We ran DFT (r2SCAN) on K₂PO₂N (space group Cmcm, orthorhombic) and found that its formation energy relative to the convex hull is 19 meV/atom, its atomization energy per atom is 4.41 eV per atom and its crystallographic density Dx is 2.70 g/cm³.